tetragonal CdCoS₂ (P4̄m2) was studied in LDA (remark: not the ground state; doubtful: it relaxed to a cell whose proportions differ from the given one's by over 8%), where its lowest optical phonon at the zone centre (negative if imaginary) equals 65.44 cm⁻¹.